Within r2SCAN, HfV₅Ga₆ (space group Cmmm) is found to have a states at Fermi level with spin-orbit coupling of 0.40 per eV per atom.
MnAu₆In (space group C2/m) was studied in r2SCAN, where its states at Fermi level with spin-orbit coupling equals 0.33 per eV per atom.
Mn₃Pd₂Au₃ (space group P6̄2m) was studied in r2SCAN, where its states at Fermi level with spin-orbit coupling equals 0.28 per eV per atom.
Within r2SCAN+rVV10, HfPoS (space group P3m1) is found to have a states at Fermi level with spin-orbit coupling of 0.33 per eV per atom.
Within r2SCAN+rVV10, Cs₃YTh₂Se₆ (space group C2/m) is found to have a states at Fermi level with spin-orbit coupling of 0.50 per eV per atom.
Ag₄Au₃Zn (space group Immm) was studied in r2SCAN, where its states at Fermi level with spin-orbit coupling equals 0.28 per eV per atom.
Within r2SCAN, Nb₂CoPt₅ (space group Amm2) is found to have a states at Fermi level with spin-orbit coupling of 0.39 per eV per atom and a cohesive energy with spin-orbit coupling of 5.99 eV/atom.
La₂MgPt₄Si₃ (space group P4̄m2) was studied in r2SCAN, where its states at Fermi level with spin-orbit coupling equals 0.41 per eV per atom and its cohesive energy with spin-orbit coupling equals 5.52 eV/atom.
UIr₃B₂ (space group P6/mmm) was studied in r2SCAN, where its states at Fermi level with spin-orbit coupling equals 0.44 per eV per atom.
U2N2Se (space group P-3m1) was studied in r2SCAN, where its states at Fermi level with spin-orbit coupling equals 0.89 per eV per atom.
Within r2SCAN, NaLiUSe3 (space group C2/m) is found to have a states at Fermi level with spin-orbit coupling of 0.15 per eV per atom.
Within r2SCAN, PrAuPb (space group P63/mmc) is found to have a states at Fermi level with spin-orbit coupling of 0.33 per eV per atom.